Calculated properties

| Formula | Space group | Case | Method | Surface electron affinity [eV] |
|---|---|---|---|---|
| monoclinic AgAlTeSe (110) | Cc | terminated by Se over Al, from the bulk band edges | HSE06 hybrid DFT | 3.9 |
| trigonal MgZn2F6 (10-10) | P-31m | 8.8 Å thick film | r2SCAN+D4 | 3.0 |